Cd4Te3Se [P-43m], (110) surface, ending in Cd2TeSe over Cd, from the bulk band edges / r2SCAN+rVV10 / E_vac − E_VBM: 5.57 eV
Ba3GaSb3(110) surface [Pnma, #62], terminated by Ba over Sb, Ba (out of BaSb), Sb (out of BaSb), Ga, Ba, Sb, Ba, Sb, Ba, Sb and Ga, from the bulk band edges / HSE / E_vac − E_VBM: 3.34 eV
RbSnCl3 [P21/m], (100) surface, 16.5 Å film / GGA-PBEsol / E_vac − E_VBM: 5.86 eV
Nd2(C2O4)3·6H2O(001) surface [P-1, #2], terminated by H over CO, from the bulk band edges / r2SCAN+rVV10 (remark: 4f levels left out) / E_vac − E_VBM: 5.42 eV
Cs2PbCl6 [P-3m1], (10-10) surface, 18.9 Å film / N12 / E_vac − E_VBM: 6.36 eV
Cd3HgTe4 [P3m1], (11-20) surface, 11.5 Å film / GGA-PBEsol / E_vac − E_VBM: 5.23 eV
Ca2CuZn2P3 [P63/mmc], (11-20) surface, ending in Ca2CuZn2P3 over Ca2CuZn2P3, from the bulk band edges / HSE / E_vac − E_VBM: 3.77 eV
Al2PAs(11-20) surface [P-6m2, #187], 9.1 Å film / HSE (remark: doubtful: this k-mesh is coarse for a metal) / E_vac − E_VBM: 5.62 eV
Pb2Se5(100) surface [P1, #1], terminated by 2 Se over Se, from the bulk band edges / HSE / E_vac − E_VBM: 5.47 eV
6H-ZnS(21-30) surface, terminated by half a plane of ZnS over ZnS, from the bulk band edges / HSE / E_vac − E_VBM: 6.80 eV [expt.: ZnS (phase not stated): surface ionisation energy = 7.5 eV (photothreshold)]
Ag2CuAsS4(001) surface [I-4, #82], terminated by Cu (out of AgCu) over 2 S, from the bulk band edges / HSE / E_vac − E_VBM: 5.79 eV
Sc(NH3)Br3 [P-1], (011) surface, ending in 2 H over Br, from the bulk band edges / HSE / E_vac − E_VBM: 7.23 eV
BiGaO3(11-20) surface [R-3, #148], 10.3 Å film / DFT-LDA / E_vac − E_VBM: 6.22 eV
CsUVO6(100) surface [P2_1/c, #14], terminated by Cs over O, from the bulk band edges / HSE / E_vac − E_VBM: 6.30 eV
Ca4Ru2O9(10-1) surface [P2_1/c, #14], terminated by O over Ca3O, from the bulk band edges / r²SCAN / E_vac − E_VBM: 4.27 eV
CaLa2TiO6(10-1) surface [P2_1/c, #14], terminated by O over O and O, from the bulk band edges / HSE / E_vac − E_VBM: 6.41 eV
Ba4Hf3O10(105) surface [I4/mmm, #139], terminated by half a plane of Ba2O over O, from the bulk band edges / HSE / E_vac − E_VBM: 5.00 eV
BiSnTe3(0001) surface [R-3, #148] / r2SCAN+rVV10 / E_vac − E_VBM: 5.17 eV
NaSrBi, slab cut parallel to the (10-10) plane, about 7 Å thick (on the ordered crystal's own axes), with Ba for the outermost Sr / DFT-LDA / E_vac − E_VBM: 3.03 eV
RuGa3(111) surface [P4_2/mnm, #136], terminated by 2 Ga over Ru, from the bulk band edges / HSE / E_vac − E_VBM: 4.61 eV
Sr2CeO4(100) surface [Pbam, #55], terminated by O over O and Sr, from the bulk band edges / r²SCAN / E_vac − E_VBM: 5.41 eV
olivine-type CaYGaO4(100) surface, terminated by GaO over 2 O, from the bulk band edges / r²SCAN / E_vac − E_VBM: 6.96 eV
CuMoO4-III(101) surface, terminated by O over O, from the bulk band edges / r²SCAN / E_vac − E_VBM: 7.92 eV
AgInTe2(110) surface [I-42d, #122], terminated by AgInTe2 over AgInTe2, from the bulk band edges / HSE / E_vac − E_VBM: 5.44 eV